First-principles data

When InMg₂PN₄ in Pmn2₁ is calculated with r2SCAN meta-GGA, the Frohlich constant for electrons is 0.742, the electron-polaron binding energy E_b is 64 meV, the polaron mass for electrons is 0.34 m0 and the mean polar LO phonon energy is 85 meV. We ran r2SCAN meta-GGA on ZnIrCa₂ in Amm2 and found that its ħω_p is 3.72 eV, its root-mean-square Fermi velocity is 5.71 ×10⁵ m/s, its product of electrical resistivity ρ and carrier mean free path λ is 20.9 ×10⁻¹⁶ Ω m², its lowest plasma frequency ω_p is 2.86 eV, its ω_p,max is 4.71 eV and its resistivity–mean free path product along the best axis is 13.9 ×10⁻¹⁶ Ω m². We ran r2SCAN meta-GGA on TaRu₂Ba₃O₉ in P6₃/mmc and found that its N(E_F) with SOC is 0.25 per eV per atom. When Tl₂Cu(SeO₄)₂·6H₂O Tutton's salt is calculated with r2SCAN+U, the V_zz at the Tl nucleus is -2.24 ×10²¹ V/m², the EFG asymmetry (Tl) is 0.96, the V_zz at the Cu nucleus is -22.0 ×10²¹ V/m², the EFG asymmetry (Cu) is 0.43, the Cu quadrupolar coupling magnitude is 117 MHz and the highest nuclear quadrupole resonance frequency of copper is 60.1 MHz. When n-type carriers in BiLa₃O₇ in Cmcm is calculated with r2SCAN + spin-orbit coupling, the Seebeck coefficient S at room temperature and doping concentration 1e+18 cm⁻³ is -457 μV/K, the Seebeck coefficient S at room temperature and doping concentration 1e+19 cm⁻³ is -263 μV/K, the Seebeck coefficient S at room temperature and doping concentration 1e+20 cm⁻³ is -100 μV/K and the Seebeck coefficient S at room temperature and doping concentration 1e+21 cm⁻³ is -27 μV/K. When La3Au3Si2 in Cmcm is calculated with r2SCAN meta-GGA, the E_form is -0.86 eV per atom. We ran r2SCAN meta-GGA on OsNa₃K₂O₆ in C2/m and found that its antiferromagnetic ordering temperature is 25 K, its magnetic ordering temperature in the mean-field approximation is 35 K, its T_CW is -1.9 K, its energy span of the magnon dispersion is 27 meV, its fastest spin-wave speed is 9.9 km s⁻¹ and its slowest magnon speed is 3.4 km s⁻¹. We ran r2SCAN meta-GGA on MoMn₃N₄ in P4/mmm and found that its max. atomic moment is 3.19 μ_B, its magnetic polarization J is 0.00 T, its Fermi-level spin polarization magnitude is 0.00 % and its magnetic energy difference ΔE = E_other − E_FM (lowest-energy other order) is -110 meV per magnetic atom. We ran r2SCAN meta-GGA on Al₄AgPtY₂ in Amm2 and found that its V_zz at the Ag nucleus is 4.26 ×10²¹ V/m². We ran r2SCAN meta-GGA on Sr2Mg3Ga2 in C2/m and found that its volume per atom is 27.1 Å3/atom. When AuRh₂CoSc₄ in R3̄m is calculated with r2SCAN meta-GGA, the Sc 3d projected DOS at the Fermi level (states/eV per Sc atom) is 0.47, the Co 3d projected DOS at the Fermi level (states/eV per Co atom) is 0.35, the Rh 4d projected DOS at the Fermi level (states/eV per Rh atom) is 0.42 and the Au 5d projected DOS at the Fermi level (states/eV per Au atom) is 0.13. When an Al atom occupying a Si lattice site (Al_Si) in NbCa₇Si₄O₁₇F in Pc (2a site at (0.03, 0.43, 0.45)) is calculated with DD-RSH-CAM, the transition level ε(0/-) measured from the VBM is 2.79 eV and the transition level ε(0/-) measured down from the CBM is 5.08 eV. We ran r2SCAN+rVV10 on a (101̄)-oriented VNb₂Se₈S surface in P2₁/m and found that its work function is 5.17 eV. When Tl2MoI4Cl2 in P-1 is calculated with r2SCAN+U+rVV10, the E_hull is 67 meV/atom, the ρ is 5.94 g/cm³ and the heat of formation with spin-orbit effects included is -0.679 eV per atom. We ran DFT (PBEsol) on PdRbCsH₄ in P4̄n2 and found that its polycrystalline shear modulus in the Voigt-Reuss-Hill approximation is 5.49 GPa, its Hill-averaged Young's modulus is 14.49 GPa, its Γ-point frequency of the computational cell's topmost phonon branch is 1868 cm^-1, its alloy formation enthalpy from the P42/mnm parent compounds Cs₂PdH₄ and Rb₂PdH₄ is 5.460 meV/atom, its ν_H is 0.319 and its polycrystalline longitudinal sound velocity is 2.416 km s⁻¹. We ran r2SCAN meta-GGA on La2Mg4IrPt in Amm2 and found that its volume per atom is 23.2 Å3/atom.